First-principles data

Crystal & Symmetry & Method & Remark & Result \\
\hline
Ga4Se3S & P3m1 & DFT-LDA & - & unit cell volume 181.4 Å³; number of formula units Z 1 \\
Ir5Ta3 & Amm2, orthorhombic & GGA-PBEsol & - & unit cell volume 242.6 Å³; number of atoms in the cell 16 \\
hexagonal Pd2Ge & P-62m & GGA-PBEsol & - & unit cell volume 132.5 Å³; number of atoms in the cell 9 \\
lithium metal & I4/mmm, tetragonal & PET-OMat-S (machine-learned potential) & doubtful & unit cell volume 40.19 Å³; number of atoms in the cell 2; volume per atom 20.09 Å³ \\
Ti2CdAu & P21/m & GGA-PBEsol & - & unit cell volume 275.2 Å³; number of atoms in the cell 16 \\
6R-calcium disilicide & R-3m, rhombohedral & GGA-PBEsol & - & unit cell volume (hexagonal axes) 385.1 Å³; number of atoms in the cell 18 \\
Al3Co & P4/mmm, tetragonal & GGA-PBEsol & - & unit cell volume (4 atoms) 53.61 Å³; volume per atom 13.40 Å³ \\
Hg5Mg3S8 & R3m, rhombohedral & r²SCAN & - & unit cell volume (hexagonal axes) 1188 Å³; number of formula units Z 3 \\
Ti2HfMg2CN4 & R3m, rhombohedral & DFT-LDA & - & unit cell volume (hexagonal axes, Z = 3) 300.3 Å³ \\
BiLa3S6 & P2_1/m, monoclinic & r²SCAN & - & unit cell volume 498.0 Å³; number of formula units Z 2; volume per atom 24.90 Å³ \\
LuKO2 & R3m, rhombohedral & GGA-PBEsol & - & unit cell volume (hexagonal axes) 182.1 Å³; number of formula units Z 3 \\
Ni3PdGe2Si2 & Pm, monoclinic & MACE-MPA-0 (machine-learned potential) & - & unit cell volume 108.3 Å³; number of atoms in the cell 8; volume per atom 13.54 Å³ \\